crystal  symmetry  system  theory  electronic heat capacity coefficient γ [mJ/(mol K²)]  lab value
trigonal W$_{3}$NbSe$_{7}$Te  P3m1  -  PBEsol+DMFT  8.24  -
tetragonal AlCoFe$_{2}$C  P4/mmm  under an applied pressure of 6 GPa  PBEsol+DMFT  26.710  -
HfTiSi2  Pmn21  -  PBEsol+DMFT  2.536  -
ZrCo7  P-6m2  -  PBEsol+DMFT  61.936  -
Mo2C  P-31m  -  PBEsol+DMFT  5.424  Mo2C (alpha-Mo2C, orthorhombic, Pbcn): Sommerfeld coefficient 6.81 mJ/(mol K²) (polycrystal, nominal composition Mo0.65C0.35, calorimetry)
HfNb2IrO8  Cmmm  -  PBEsol+DMFT  5.09  -
monoclinic Cr$_{2}$V$_{4}$N$_{3}$  C2  lattice parameters set to Nb$_{2}$V$_{4}$N$_{3}$ values  PBEsol+DMFT  44.451  -
monoclinic NiTi$_{2}$As  P2$_{1}$/m  -  PBEsol+DMFT  8.672  -
1T-niobium diselenide (NbSe2)  -  -1.2% [1$\bar{1}$00] uniaxial strain  PBEsol+DMFT  4.587  unstrained NbSe2 (P63/mmc): Sommerfeld coefficient 20.49 mJ/(mol K²)
HfIrCoIn  F-43m  (110) surface, 6.7 Å film  PBEsol+DMFT  11.180  -
tetragonal AlSnMn  P4$_{2}$/mmc  -  PBEsol+DMFT  37.11  -
TaV5  P2/m  -  PBEsol+DMFT  30.816  -